DFT results

Crystal; Space group; System; Functional; Remark; Result; measured
InMgSc2; Pmmm; -; r²SCAN; -; "absolute value of eQV_zz/h at the magnesium nucleus 3.50 MHz; maximum magnesium nuclear quadrupole resonance (NQR) frequency 1.01 MHz; EFG tensor eigenvalue Vzz for In -13.2 ×10²¹ V/m²; η of the EFG at In 0.80; absolute value of eQV_zz/h at the indium nucleus 246 MHz; maximum indium nuclear quadrupole resonance (NQR) frequency 38.8 MHz"; -
Sr2Rh4Sn3Sb; P-4m2; -; r²SCAN; -; "volume-specific absorption cross-section σ_abs/V of a small sphere in H₂O (400–700 nm) 28 μm²/μm³; volume-specific absorption cross-section σ_abs/V of a small sphere in H₂O (700–1350 nm) 5.3 μm²/μm³"; -
Np2K2O7; Imma; -; r²SCAN; -; "E_hull 0.0 meV atom⁻¹; cohesion energy 5.65 eV per atom; ρ_calc 6.06 g/cc; ΔEf with SOC -2.938 eV per atom"; Np2K2O7 (phase not stated): formation enthalpy -2.7626 eV/atom (298.15 K)
Er2SrO4; Pnma; at 300 K; r²SCAN; -; "κL,a 3.6 W m-1 K-1; κ_lat (b axis) 9.3 W m-1 K-1; c-axis lattice thermal conductivity 3.5 W m-1 K-1"; -
MoIr; P4/mmm; -; r²SCAN; -; "unscreened Drude ħω_p 7.57 eV; minimum Drude plasma frequency over polarization directions 7.06 eV; lowest volume plasmon energy Ep 13.33 eV; percentage of solar radiation absorbed by an opaque slab 33 %; luminous transmittance T_lum for a 10 nm thin film 11 %; width of the photon-energy range with hyperbolic dispersion 0.00 eV"; -
CeDyS3; P21/m; -; r²SCAN; -; "Dy–S nearest-neighbor distance 2.64 angstrom; Ce–S nearest-neighbor distance 2.82 angstrom"; -
ZnCdO2; P-4m2; -; GGA-PBEsol; -; "frequency of the lowest Γ-point optical mode (negative values denote imaginary frequencies) 93.24 cm^-1; κl,avg (300 K) 16.81 W m-1 K-1; κL (⊥ c, 300 K) 18.89 W m-1 K-1; orientation-averaged phonon thermal conductivity at 300 K for isotopically pure material 17.72 W m-1 K-1"; -
Ag4Au2In; C2/m; -; r²SCAN; -; "average net Bader charge per Ag atom 0.06 e; average net Bader charge per Au atom -0.43 e; average net Bader charge per In atom 0.62 e"; -
Au2Zr; I4/mmm; -; optB88-vdW; -; formation energy per atom -0.64 eV per atom; -
Al2Cu2PtIrHf2; P-4m2; -; r²SCAN; -; "ρ_calc 12.49 g/cc; average nearest-neighbor distance ⟨dNN⟩ 2.706 angstrom; a-axis length 4.435 angstrom; c-axis length 6.255 angstrom; average distance from the Hf site to its 8 nearest neighbors 2.714 angstrom"; -
Zr6C2O3N; C2/m; (001)-oriented surface, terminated by 3 Zr, with C2N beneath; r²SCAN; -; work function 4.36 eV; -
In5Ga2AsSb6; Cm; -; r²SCAN; -; "a-axis length 7.805 angstrom; lattice parameter b 4.505 angstrom; c-axis length 25.96 angstrom"; -
AlCuNi2; I4/mmm; -1% biaxial strain in the (001) plane; PET-OMat-S (machine-learned potential); -; "energy relative to the unstrained structure 1.133 meV atom⁻¹; average in-plane stress (σxx + σyy)/2 (tensile > 0) -1.547 GPa"; -
tetragonal TiBaO3; P4mm; C substituting for O (C(O)), site 2c at 0.5 0 0.52; r²SCAN with HSE06 band edges; By its imaginary polar vibration the perfect crystal would distort at 0 K, and these numbers are for the undistorted form; "zero-phonon line (ZPL) for hole capture at q = -2 2.47 eV; Franck–Condon shift for hole capture at charge -2 0.83 eV; mean phonon energy Eph for capture of a hole by the -2 charge state 64 meV; lower bound on the Huang–Rhys factor S for hole capture in charge state -2 12.9; classical barrier ΔEb for non-radiative hole capture in the -2 charge state 0.82 eV; emission peak energy for radiative hole capture in charge state -2 1.64 eV"; -
InLaBa2S5; Cmc2_1; at 300 K; r²SCAN+rVV10; -; "κ-weighted median phonon group velocity for transport along the least conductive direction 1.3 km/s; median lifetime of heat-carrying phonons along the direction of lowest thermal conductivity 16 ps"; -
baddeleyite (ZrO2); -; F-Cl pair (F(O)–Cl(O)); PBE0; -; "transition level (+2/+4) above Ev 0.70 eV; double donor level (+1/+2) above Ev 5.10 eV; donor level (0/+1) above Ev 5.30 eV; transition level (−2/0) above Ev 5.56 eV"; -